DFT results

compound; symmetry; theory; E above hull [meV atom⁻¹]; crystal binding energy relative to isolated atoms [eV atom⁻¹]; DOS(E_F) [per eV per atom]; bare linear specific-heat coefficient γ_b [mJ/(mol K²)]; ρ [g/cm3]
BaRu2BP; I4mm, no. 107; r2SCAN; 0.0; 5.57; 0.20; 2.35; 6.72